formula; space group; case; functional; remark; longest In–X distance (X = first-shell neighbor) [Å]
In7N3Sb2As2; P1, no. 1; at 0.5 GPa; DFT (r2SCAN); doubtful: a label or description may not fit the structure that was computed; 2.765